First-principles data

Task: estimate the r2SCAN+rVV10 result for I-43d Bi4Ge3O12(110) on Fm-3m MgO(100).
Answer: work of separation 0.830 J/m², shortest distance across 1.84 Å and interface dipole 1.02 eV

Task: estimate the DFT (r2SCAN) result for the gallium titanium oxide Ga2Ti4O9 [C2/c, no. 15] (remark: the magnetic order is undecided).
Answer: largest atomic moment 0.46 μB, magnetisation 0.00 T and lead of parallel spins over the best other order -1 meV per magnetic atom

Task: estimate the HSE06+SOC result for holes in calcium lanthanum oxide Ca3La4O9 [R3, no. 146].
Answer: Seebeck coefficient at 300 K (doping 1e+18 per cm³) 700 μV/K, Seebeck coefficient at 300 K (doping 1e+19 per cm³) 502 μV/K, Seebeck coefficient at 300 K (doping 1e+20 per cm³) 306 μV/K and Seebeck coefficient at 300 K (doping 1e+21 per cm³) 125 μV/K

Q: What does r2SCAN+D4 give for the thulium bismuth telluride TmBiTe3 [P21/m, no. 11]?
A: The shear modulus is 16 GPa and the Young's modulus is 39 GPa.

Task: estimate the DFT (r2SCAN) result for YNi2Ga5 intermetallic [Immm, no. 71].
Answer: interband ε2 (3 eV) 17 and interband ε2 (5 eV) 10

Q: What does DFT (r2SCAN) give for the (10-12) surface of PbGe5O12 [P-31m, no. 162]?
A: The surface energy is 1.08 J/m².

Q: What does r2SCAN shifted to the HSE06 gap give for the sodium technetium fluoride Na3TcF8 [Pm-3m, no. 221]?
A: The onset of direct absorption at 10 per μm is 4.26 eV, the direct absorption at 589 nm is 0.00 per μm and the efficiency of an ideal solar cell 0.5 μm thick by direct absorption is 0.0 %.

Task: estimate the hybrid DFT (HSE06) result for Fe7Pt intermetallic [Im-3m, no. 229] (lattice fixed to that of Fe7Ni).
Answer: lowest optical phonon at the zone centre (negative if imaginary) 107.8 cm⁻¹